Computed values

Within r2SCAN, L12 CoPt3 (+3% (001) biaxial strain) is found to have a lowest optical phonon frequency at Γ (imaginary shown as negative) of 93.02 cm⁻¹. Within Tersoff (force field), monoclinic Ge5Si3 in Cm (+1% (010) biaxial strain) is found to have a lowest optical phonon frequency at Γ (imaginary shown as negative) of 120.4 cm⁻¹.